Calculated properties

CrWN₂ (space group No. 38) / r2SCAN / density 10.77 g/cm³ / energy above competing phases 46 meV/atom / cohesive energy 5.88 eV/atom / states at Fermi level 0.02 per eV per atom